First-principles data

| formula | space group | functional | result |
|---|---|---|---|
| NiZn2Rb3F9 | #164 | r2SCAN+U | average spin moment ms per Ni site including the moments it induces 2 Bohr magnetons |
| RhMnCa2O6 | #12 | DFT (r2SCAN) | average spin moment ms per Mn site including the moments it induces 3.99 Bohr magnetons |